Simulation summary

WTa [Fd-3m, No. 227], cobalt in an interstitial position (Co_i)
functional: DFT (r2SCAN)
remark: sensitive to the k-mesh, with the framework broken
binding energy of one added Co atom: -4.99 eV